Calculated properties

According to PET-OMat-S (machine-learned potential), Al1 Ta2 V3 (R-3m) has an atomic volume of 15.3 Å^3/atom.
At the r2SCAN level, Ba3 Ca1 N6 Tc2 (P-3m1) shows an atomic volume of 20.4 Å^3/atom.